r2SCAN gives rhombohedral Y3Rh8Pt (#166) a volume of 17.2 Å3/atom.
r²SCAN+rVV10 gives rhombohedral Tl2HgThBr6 (#146) a volume of 41.0 Å3/atom.
r2SCAN predicts that tetragonal La2Li3AlPb4 (#115) has a volume of 24.5 Å3/atom.
r2SCAN predicts that ZrInSn (Cmcm) has a volume of 22.7 Å3/atom.
r2SCAN gives orthorhombic ZrVCo (#38) a volume of 15.1 Å3/atom.
r2SCAN gives rhombohedral LaAuO2 (#166) a volume of 19.4 Å3/atom.
r2SCAN predicts that tetragonal Mg3CuGa12 (#123) has a volume of 17.2 Å3/atom.
r2SCAN predicts that orthorhombic Y3RuO7 (#20) has a volume of 12.9 Å3/atom.
r²SCAN+SOC gives hexagonal Hf4InGeN2 (#187) a volume of 15.9 Å3/atom.
r²SCAN+rVV10 gives triclinic LaMg2AsS5 (#2) a volume of 20.7 Å3/atom.
r2SCAN gives triclinic RuAlSi (#2) a volume of 13.2 Å3/atom.
r2SCAN predicts that Sc3HfN4 (I4/mmm) has a volume of 11.4 Å3/atom.